Computed values

[r2SCAN+rVV10] EuGaHF4 in P4/nmm, #129 (remark: the magnetic order is undecided): net moment = 7.0 μB per formula unit
[r2SCAN] ScGaN2 in P2/m, #10: magnetic moment = 0.00 μB per formula unit
[r2SCAN] weberite-type Na2CoGaF7 (remark: another spin order may be lower): magnetic moment = 3.00 μB per formula unit
[r2SCAN+rVV10] Pb2OI2 in C2/m: net moment per formula unit = 0.00 μB
[HSE06] Sr2CuFeO3S in P4/nmm, #129 (remark: doubtful: a reported test of magnetic order or of stability may not show what is said of it; other calculations of this phase find no net moment): net magnetic moment per formula unit = 5.00 μB
[r2SCAN] Fe3CuAl4 in P4/mmm, #123: magnetic moment per formula unit = 0.00 μB
[PBEsol] Ru4CoPtNi2 in P4/mmm (remark: another spin order may be lower): net magnetic moment per formula unit = 2.50 μB
[r2SCAN+SOC] Co4Pt3 in I4/mmm, #139: net magnetic moment = 8.72 μB per formula unit